Computed values

* MgRhAuZn (space group No. 47): DFT (r2SCAN) principal EFG component Vzz at the Mg site 1.10 ×10²¹ V/m², EFG asymmetry parameter η at the Mg site 0.33, absolute value of the nuclear quadrupole coupling constant of magnesium 5.28 MHz, highest NQR transition frequency for Mg 1.55 MHz, principal EFG component Vzz at the Rh site 2.29 ×10²¹ V/m², EFG asymmetry parameter η at the Rh site 0.91
* Ba₁₂As₅N₂ (space group No. 12): r2SCAN+rVV10 principal EFG component Vzz at the N site -0.69 ×10²¹ V/m², EFG asymmetry parameter η at the N site 0.73, absolute value of the nuclear quadrupole coupling constant of nitrogen 0.340 MHz, highest NQR transition frequency for N 0.317 MHz
* SrTiAsF (space group No. 129): DFT (r2SCAN) principal EFG component Vzz at the Sr site -0.54 ×10²¹ V/m², EFG asymmetry parameter η at the Sr site 0.00, absolute value of the nuclear quadrupole coupling constant of strontium 4.00 MHz, highest NQR transition frequency for Sr 0.667 MHz, principal EFG component Vzz at the Ti site 0.34 ×10²¹ V/m², EFG asymmetry parameter η at the Ti site 0.00
* Ba₈Bi₄Zr₃O₂₄ (space group No. 139): DFT (r2SCAN) principal EFG component Vzz at the Ba site -2.87 ×10²¹ V/m², EFG asymmetry parameter η at the Ba site 0.14, absolute value of the nuclear quadrupole coupling constant of barium 16.4 MHz, highest NQR transition frequency for Ba 8.22 MHz
* Sc₆Ag₂CO (space group No. 225): DFT (r2SCAN) principal EFG component Vzz at the Sc site -5.74 ×10²¹ V/m², EFG asymmetry parameter η at the Sc site 0.00, absolute value of the nuclear quadrupole coupling constant of scandium 30.5 MHz, highest NQR transition frequency for Sc 6.54 MHz, principal EFG component Vzz at the Ag site 0.00 ×10²¹ V/m², principal EFG component Vzz at the C site 0.00 ×10²¹ V/m²
* UNiZn (space group No. 189): DFT (r2SCAN) principal EFG component Vzz at the Zn site 2.59 ×10²¹ V/m², EFG asymmetry parameter η at the Zn site 0.76, absolute value of the nuclear quadrupole coupling constant of zinc 7.63 MHz, highest NQR transition frequency for Zn 2.10 MHz
* SrMoON₂ (space group No. 26): DFT (r2SCAN) principal EFG component Vzz at the Sr site -6.39 ×10²¹ V/m², EFG asymmetry parameter η at the Sr site 0.71, absolute value of the nuclear quadrupole coupling constant of strontium 47.1 MHz, highest NQR transition frequency for Sr 7.52 MHz, principal EFG component Vzz at the Mo site -17.0 ×10²¹ V/m², EFG asymmetry parameter η at the Mo site 0.33
* BaYAlSe₄ (space group No. 11): r2SCAN+rVV10 principal EFG component Vzz at the Ba site -6.68 ×10²¹ V/m², EFG asymmetry parameter η at the Ba site 0.11, absolute value of the nuclear quadrupole coupling constant of barium 38.1 MHz, highest NQR transition frequency for Ba 19.1 MHz, principal EFG component Vzz at the Y site 6.45 ×10²¹ V/m², EFG asymmetry parameter η at the Y site 0.92
* MgIn(BO₃)₂ (space group No. 148): DFT (r2SCAN) principal EFG component Vzz at the Mg site -0.59 ×10²¹ V/m², EFG asymmetry parameter η at the Mg site 0.00, absolute value of the nuclear quadrupole coupling constant of magnesium 2.81 MHz, highest NQR transition frequency for Mg 0.844 MHz, principal EFG component Vzz at the In site -2.95 ×10²¹ V/m², EFG asymmetry parameter η at the In site 0.00
* SrPd₂In₂ (space group No. 129): DFT (r2SCAN) principal EFG component Vzz at the Sr site 0.27 ×10²¹ V/m², EFG asymmetry parameter η at the Sr site 0.00, absolute value of the nuclear quadrupole coupling constant of strontium 1.97 MHz, highest NQR transition frequency for Sr 0.328 MHz
* La₃BC₂Br₂ (space group No. 62): DFT (r2SCAN) principal EFG component Vzz at the B site -2.43 ×10²¹ V/m², EFG asymmetry parameter η at the B site 0.09, absolute value of the nuclear quadrupole coupling constant of boron 2.38 MHz, highest NQR transition frequency for B 1.19 MHz
* CsGaH₃ (space group No. 2): DFT (r2SCAN) principal EFG component Vzz at the Cs site 6.08 ×10²¹ V/m², EFG asymmetry parameter η at the Cs site 0.23, absolute value of the nuclear quadrupole coupling constant of cesium 0.505 MHz, highest NQR transition frequency for Cs 0.108 MHz, principal EFG component Vzz at the Ga site -4.77 ×10²¹ V/m², EFG asymmetry parameter η at the Ga site 0.54
* FePd₂Cu₂ (space group No. 12): DFT (r2SCAN) principal EFG component Vzz at the Cu site -1.03 ×10²¹ V/m², EFG asymmetry parameter η at the Cu site 0.79, absolute value of the nuclear quadrupole coupling constant of copper 5.46 MHz, highest NQR transition frequency for Cu 3.00 MHz
* CoRhSi (space group No. 129): DFT (r2SCAN) principal EFG component Vzz at the Co site -3.19 ×10²¹ V/m², EFG asymmetry parameter η at the Co site 0.26, absolute value of the nuclear quadrupole coupling constant of cobalt 32.4 MHz, highest NQR transition frequency for Co 6.90 MHz, principal EFG component Vzz at the Rh site -4.59 ×10²¹ V/m², EFG asymmetry parameter η at the Rh site 0.05
* CuIn₂Se₂S₂ (space group No. 5): r2SCAN+rVV10 principal EFG component Vzz at the S site -8.18 ×10²¹ V/m², EFG asymmetry parameter η at the S site 0.38, absolute value of the nuclear quadrupole coupling constant of sulfur 13.7 MHz, highest NQR transition frequency for S 7.03 MHz
* MgHg4Se5 (space group I-4m2): r2SCAN+rVV10 principal EFG component Vzz at the Mg site 0.51 ×10²¹ V/m², EFG asymmetry parameter η at the Mg site 0.00, absolute value of the nuclear quadrupole coupling constant of magnesium 2.45 MHz, highest NQR transition frequency for Mg 0.735 MHz
* K₄ReN₃ (space group No. 15): DFT (r2SCAN) principal EFG component Vzz at the Re site 72.8 ×10²¹ V/m², EFG asymmetry parameter η at the Re site 0.13, absolute value of the nuclear quadrupole coupling constant of rhenium 3413 MHz, highest NQR transition frequency for Re 1021 MHz
* Pb2MgO2Cl2 (space group C2/m): r2SCAN+rVV10 principal EFG component Vzz at the O site -2.40 ×10²¹ V/m², EFG asymmetry parameter η at the O site 0.49, absolute value of the nuclear quadrupole coupling constant of oxygen 1.49 MHz, highest NQR transition frequency for O 0.427 MHz, principal EFG component Vzz at the Cl site -1.48 ×10²¹ V/m², EFG asymmetry parameter η at the Cl site 0.83
* Ca₅Rh (space group No. 62): DFT (r2SCAN) principal EFG component Vzz at the Rh site 2.83 ×10²¹ V/m², EFG asymmetry parameter η at the Rh site 0.59
* LiHoP₄O₁₂ (space group No. 15): DFT (r2SCAN) principal EFG component Vzz at the Li site -0.177 ×10²¹ V/m², EFG asymmetry parameter η at the Li site 0.30, absolute value of the nuclear quadrupole coupling constant of lithium 0.171 MHz, highest NQR transition frequency for Li 0.087 MHz
* La6SeBr8 (space group R-3): r2SCAN+rVV10 principal EFG component Vzz at the La site -5.02 ×10²¹ V/m², EFG asymmetry parameter η at the La site 0.20, absolute value of the nuclear quadrupole coupling constant of lanthanum 25.0 MHz, highest NQR transition frequency for La 5.34 MHz, principal EFG component Vzz at the Se site 1.27 ×10²¹ V/m², EFG asymmetry parameter η at the Se site 0.00
* Mg₈Ag₂Sn (space group No. 12): DFT (r2SCAN) principal EFG component Vzz at the Ag site -5.43 ×10²¹ V/m², EFG asymmetry parameter η at the Ag site 0.76, principal EFG component Vzz at the Sn site 11.2 ×10²¹ V/m², EFG asymmetry parameter η at the Sn site 0.28
* Ac₂ZrP₂N₆ (space group No. 166): DFT (r2SCAN) principal EFG component Vzz at the P site -1.93 ×10²¹ V/m², EFG asymmetry parameter η at the P site 0.00, principal EFG component Vzz at the N site 1.50 ×10²¹ V/m², EFG asymmetry parameter η at the N site 0.47, absolute value of the nuclear quadrupole coupling constant of nitrogen 0.743 MHz, highest NQR transition frequency for N 0.645 MHz
* TlTaOBr₂Cl₂ (space group No. 5): r2SCAN+rVV10 principal EFG component Vzz at the Tl site -3.94 ×10²¹ V/m², EFG asymmetry parameter η at the Tl site 0.16, principal EFG component Vzz at the Ta site -57.1 ×10²¹ V/m², EFG asymmetry parameter η at the Ta site 0.30, absolute value of the nuclear quadrupole coupling constant of tantalum 4379 MHz, highest NQR transition frequency for Ta 930 MHz
* Ba₂SbAt (space group No. 166): r2SCAN+rVV10 principal EFG component Vzz at the Ba site 3.81 ×10²¹ V/m², EFG asymmetry parameter η at the Ba site 0.00, absolute value of the nuclear quadrupole coupling constant of barium 21.7 MHz, highest NQR transition frequency for Ba 10.9 MHz, principal EFG component Vzz at the Sb site 4.55 ×10²¹ V/m², EFG asymmetry parameter η at the Sb site 0.00
* Ni₁₂GaSb₃ (space group No. 123): DFT (r2SCAN) principal EFG component Vzz at the Ga site -0.06 ×10²¹ V/m², EFG asymmetry parameter η at the Ga site 0.00, absolute value of the nuclear quadrupole coupling constant of gallium 0.232 MHz, highest NQR transition frequency for Ga 0.116 MHz
* BaPt₂SnSb (space group No. 11): DFT (r2SCAN) principal EFG component Vzz at the Ba site -3.32 ×10²¹ V/m², EFG asymmetry parameter η at the Ba site 0.81, absolute value of the nuclear quadrupole coupling constant of barium 18.9 MHz, highest NQR transition frequency for Ba 10.5 MHz, principal EFG component Vzz at the Sn site 5.92 ×10²¹ V/m², EFG asymmetry parameter η at the Sn site 0.87
* Zr₃Rh₂Ir (space group No. 65): DFT (r2SCAN) principal EFG component Vzz at the Rh site 1.21 ×10²¹ V/m², EFG asymmetry parameter η at the Rh site 0.30
* La₄Ni₃Pd (space group No. 25): DFT (r2SCAN) principal EFG component Vzz at the Pd site 7.48 ×10²¹ V/m², EFG asymmetry parameter η at the Pd site 0.18, absolute value of the nuclear quadrupole coupling constant of palladium 119 MHz, highest NQR transition frequency for Pd 35.6 MHz
* Ni₂Pt₃Cu₃ (space group No. 71): DFT (r2SCAN) principal EFG component Vzz at the Ni site -4.58 ×10²¹ V/m², EFG asymmetry parameter η at the Ni site 0.31, absolute value of the nuclear quadrupole coupling constant of nickel 17.9 MHz, highest NQR transition frequency for Ni 9.11 MHz
* C₁₅H₁₄N₂O (space group No. 2): r2SCAN+rVV10 principal EFG component Vzz at the O site -12.2 ×10²¹ V/m², EFG asymmetry parameter η at the O site 0.79, absolute value of the nuclear quadrupole coupling constant of oxygen 7.55 MHz, highest NQR transition frequency for O 2.07 MHz
* PrMo2SbO9 (space group C2/c): DFT (r2SCAN) principal EFG component Vzz at the Sb site -40.1 ×10²¹ V/m², EFG asymmetry parameter η at the Sb site 0.04, absolute value of the nuclear quadrupole coupling constant of antimony 527 MHz, highest NQR transition frequency for Sb 158 MHz